Calculated properties

Mg₃ZrIn₄ in I4/mmm, #139
functional: r²SCAN
field gradient Vzz (Zr): -0.52 ×10²¹ V/m²
field gradient's asymmetry (Zr): 0.00
quadrupole coupling size (Zr): 2.20 MHz
highest NQR line (Zr): 0.661 MHz
field gradient Vzz (In): -9.27 ×10²¹ V/m²
field gradient's asymmetry (In): 0.91

Li₂MnHf₂Se₆ in C2/m, #12
functional: r²SCAN
field gradient Vzz (Li): 0.016 ×10²¹ V/m²
field gradient's asymmetry (Li): 0.28
quadrupole coupling size (Li): 0.016 MHz
highest NQR line (Li): 0.008 MHz
field gradient Vzz (Mn): -1.87 ×10²¹ V/m²
field gradient's asymmetry (Mn): 0.19

MoFe₂B₄ in Immm, #71
functional: r²SCAN
field gradient Vzz (Mo): 5.41 ×10²¹ V/m²
field gradient's asymmetry (Mo): 0.23
quadrupole coupling size (Mo): 2.88 MHz
highest NQR line (Mo): 0.853 MHz
field gradient Vzz (Fe): -4.42 ×10²¹ V/m²
field gradient's asymmetry (Fe): 0.82

Tl₃Cu₂Br₂Cl₅ in I4/mmm, #139
functional: r2SCAN+U+rVV10
field gradient Vzz (Cu): 7.42 ×10²¹ V/m²
field gradient's asymmetry (Cu): 0.00
quadrupole coupling size (Cu): 39.5 MHz
highest NQR line (Cu): 19.7 MHz
field gradient Vzz (Br): 27.5 ×10²¹ V/m²
field gradient's asymmetry (Br): 0.00